[r2SCAN+rVV10 with HSE06 band edges] BiTaO4(010) deposited on c-BN(110): valence band step from BN to BiTaO4 = 1.92 eV, conduction band step from BN to BiTaO4 = 0.338 eV
[r2SCAN+rVV10 with HSE06 band edges] PrN(100) deposited on CaTe(100) (remark: 4f levels left out): valence band step from CaTe to PrN = 0.98 eV, conduction band step from CaTe to PrN = -0.62 eV
[r2SCAN+rVV10 with HSE06 band edges] Pm-3m CsCl(110) on P-4m2 HgCdTe2(100) [zincblende (110)]: valence band step from HgCdTe2 to CsCl = -2.61 eV, conduction band step from HgCdTe2 to CsCl = 3.54 eV
[r2SCAN+rVV10 with HSE06 band edges] Cmcm InI(010) on Pm-3m Ca3PN(100): valence band step from Ca3PN to InI = -0.51 eV, conduction band step from Ca3PN to InI = -0.72 eV
[r2SCAN+rVV10 with HSE06 band edges] P4/nmm BiOF(001) on F-43m CuBr(100): valence band step from CuBr to BiOF = -2.05 eV
[r2SCAN+rVV10 with HSE06 band edges] InPO4(010) deposited on CaMg2N2(10-11): valence band step from CaMg2N2 to InPO4 = -2.59 eV, conduction band step from CaMg2N2 to InPO4 = -1.37 eV
[r2SCAN+rVV10 with HSE06 band edges] 4H SiC(10-10) on I4/m CsAgO(100): valence band step from CsAgO to SiC = 0.17 eV, conduction band step from CsAgO to SiC = 0.58 eV
[r2SCAN+rVV10] F-43m InAs(110) on F-43m CdSe(110): valence band step from CdSe to InAs = 0.70 eV
[r2SCAN+rVV10 with HSE06 band edges] HfSe3(10-1) deposited on BaSnO3(110): valence band step from BaSnO3 to HfSe3 = 2.84 eV, conduction band step from BaSnO3 to HfSe3 = 1.09 eV
[r2SCAN+rVV10 with HSE06 band edges] La2SiO5(10-1) deposited on Cu2CdSiS4(010): valence band step from Cu2CdSiS4 to La2SiO5 = -1.69 eV, conduction band step from Cu2CdSiS4 to La2SiO5 = 2.19 eV
[r2SCAN+rVV10 with HSE06 band edges] P63/mmc MoSe2(0001) on P42/mbc SeO2(100): valence band step from SeO2 to MoSe2 = 3.95 eV, conduction band step from SeO2 to MoSe2 = 0.331 eV
[r2SCAN+rVV10 with HSE06 band edges] MgO(100) deposited on KYS2(0001), fit 2: valence band step from KYS2 to MgO = -3.67 eV, conduction band step from KYS2 to MgO = -0.226 eV